Task: estimate the SevenNet-0 (machine-learned potential) result for CsTlBr₃ [Pm3̄m].
Answer: unit cell volume 202.9 Å³ and number of atoms in the cell 5

Q: What does r²SCAN give for Mn₂HfAl [Fm3̄m]?
A: The unit cell volume (16 atoms) is 248.5 Å³.